r2SCAN gives LiRhSe₂ in R3̄m a unit-cell volume (hexagonal axes) of 219.9 Å³ and a number of formula units Z of 3. r2SCAN+rVV10 predicts that CsAuAsSe₃ in C2/m has a cell volume V (24 atoms) of 736.1 Å³. PBEsol gives LaNb₂Al₄ in I4/mmm a volume of the unit cell of 264.5 Å³, a number of atoms in the cell of 14 and a volume per atom of 18.90 Å³. PBEsol gives Li₂BaSiO₄ in I4̄2m a unit cell volume of 194.8 Å³ and a number of atoms in the cell of 16. r2SCAN+rVV10 gives ThFe₂Co₂Si₂P₁₀ in C2/m a volume of the conventional unit cell of 473.6 Å³ and a number of atoms in the cell of 34. r2SCAN predicts that CsAg₃O₂ in P3̄m1 has a conventional cell volume of 151.8 Å³, a number of formula units Z of 1 and a volume per atom of 25.30 Å³. r2SCAN+rVV10 predicts that Th₄Al₃ in I4̄3d has a cell volume (Z = 4) of 782.9 Å³. HSE06 predicts that Na₂CdSnS₃Se in Cm has a unit cell volume (Z = 2) of 445.0 Å³ and a volume per atom of 27.81 Å³. r2SCAN predicts that D03 Fe₃Ga in Fm3̄m (remark: doubtful) has a unit-cell volume (16 atoms) of 194.1 Å³. r2SCAN predicts that Sc3AlN4 in Pmmm has a unit cell volume of 172.0 Å³, a number of atoms in the cell of 16 and a volume per atom of 10.75 Å³. r2SCAN+rVV10 predicts that PdRh in P4/mmm has a unit cell volume of 28.45 Å³ and a number of formula units Z of 1. r2SCANh predicts that MgBeTi₂V₂O₈ in C222₁ has a unit cell volume of 546.0 Å³, a number of formula units Z of 4 and a volume per atom of 9.750 Å³. r2SCAN predicts that TiZnAl₂ in P4/mmm has a volume of the conventional unit cell (4 atoms) of 60.16 Å³ and a volume per atom of 15.04 Å³. MACE-MPA-0 (machine-learned potential) predicts that LaY₂Au₂Zn in I4mm has a unit cell volume (Z = 4) of 590.9 Å³. HSEsol predicts that In₂TiBr₆ in Fm3̄m has a conventional cell volume of 1050 Å³, a number of formula units Z of 4 and a volume per atom of 29.18 Å³. r2SCAN predicts that Be₂SiS₄ in I4̄ has a cell volume (Z = 2) of 237.3 Å³. r2SCAN predicts that MnB₂ in P6₃/mmc has a unit cell volume of 94.74 Å³, a number of atoms in the cell of 12 and a volume per atom of 7.895 Å³. CHGNet 0.3.0 (machine-learned potential) gives ZrMoC2 in R-3m a unit cell volume (hexagonal axes) of 139.8 Å³, a number of formula units Z of 3 and a volume per atom of 11.65 Å³. PET-MAD-S 1.6 (machine-learned potential) gives Zn₈S₇Se in P3m1 a unit cell volume of 319.6 Å³ and a number of formula units Z of 1. PBEsol predicts that In₂Ga₂STe₅ in Cm has a volume of the conventional unit cell of 624.4 Å³ and a number of formula units Z of 2. r2SCAN predicts that Ce3CdAlS7 in P63 has a cell volume (24 atoms) of 553.2 Å³ and a volume per atom of 23.05 Å³. r2SCAN gives LiAg₂Sn in P4/mmm a volume of the unit cell (Z = 1) of 72.64 Å³. r2SCAN+rVV10 gives SrMo₂O₄ in P4/mmm a volume of the conventional unit cell (Z = 3) of 257.0 Å³. PBEsol predicts that RhB in P6₃/mmc has a unit-cell volume of 39.87 Å³, a number of formula units Z of 2 and a volume per atom of 9.967 Å³.